With r²SCAN, we obtain for FrZn2HP2O8 [Cmce] a volume of the unit cell of 832.2 Å³ and a number of atoms in the cell of 56. With r2SCAN-L, we obtain for Ca2GeSi [No. 38] a unit-cell volume of 190.7 Å³ and a number of atoms in the cell of 8. Calculations on CaHfF6 [C2/m] with HSE06 yield a unit cell volume (16 atoms) of 310.7 Å³. With r2SCAN+rVV10, we obtain for RbPtO6Cl [No. 149] a cell volume (Z = 1) of 129.4 Å³. With PBEsol, we obtain for Y4HfC3N2 [No. 8] a unit cell volume of 288.5 Å³ and a number of formula units Z of 2. Calculations on LaGa [No. 221] with r²SCAN yield a cell volume V of 53.70 Å³ and a number of atoms in the cell of 2. With r²SCAN, we obtain for K2P3 [No. 69] a unit cell volume of 1151 Å³, a number of formula units Z of 8 and a volume per atom of 28.77 Å³. With r2SCAN+rVV10, we obtain for Ca3GeSe2S2 [No. 8] a unit-cell volume (16 atoms) of 385.1 Å³ and a volume per atom of 24.07 Å³. With PBEsol, we obtain for WMoN3F3 [No. 8] a volume of the conventional unit cell (Z = 2) of 243.5 Å³ and a volume per atom of 15.22 Å³. Calculations on β-TaNO [No. 14] with SevenNet-0+D3(BJ) (machine-learned potential) yield a cell volume V (Z = 4) of 128.9 Å³. Calculations on LiAu2 [No. 227] with SevenNet-0 (machine-learned potential) yield a unit cell volume (24 atoms) of 475.2 Å³ and a volume per atom of 19.80 Å³. Calculations on LiYBe2F8 [No. 119] with HSE06 yield a cell volume V (24 atoms) of 268.6 Å³. With AM05, we obtain for HgZn5Se2Te4 [No. 156] a cell volume (Z = 1) of 329.0 Å³ and a volume per atom of 27.41 Å³. Calculations on La2Al3Si [No. 25] with HSE06 yield a unit cell volume (6 atoms) of 144.6 Å³ and a volume per atom of 24.09 Å³. With r²SCAN, we obtain for Mn2Ni2GeSi [No. 31] a unit-cell volume of 151.1 Å³ and a number of formula units Z of 2. Calculations on La3Bi6SbAs2 [No. 12] with LDA yield a conventional cell volume (Z = 2) of 665.1 Å³. With PBEsol, we obtain for HgCu2S2Te [No. 156] a unit cell volume (Z = 2) of 256.2 Å³ and a volume per atom of 21.35 Å³. With PBEsol+D3, we obtain for B4P2BiSb [No. 115] a conventional cell volume of 119.7 Å³ and a number of formula units Z of 1. Calculations on RaMo3O10 [No. 14] with r2SCANh yield a unit cell volume (Z = 4) of 796.9 Å³. Calculations on Ta2NbCN2 [Cm] with HISS yield a unit cell volume (24 atoms) of 259.0 Å³ and a volume per atom of 10.79 Å³. With r2SCAN+D3(BJ), we obtain for Na2TeI6 [No. 162] a unit cell volume of 355.0 Å³ and a number of formula units Z of 1. Calculations on cubic Laves phase LaRh2 with PBEsol yield a conventional cell volume of 435.2 Å³ and a number of formula units Z of 8. With SCAN, we obtain for Pb3Bi(PO4)3 [No. 9] a unit-cell volume of 1119 Å³ and a number of formula units Z of 4. With r²SCAN, we obtain for Ca3Ga2N4 [C2/c] a cell volume V of 491.8 Å³, a number of formula units Z of 4 and a volume per atom of 13.66 Å³.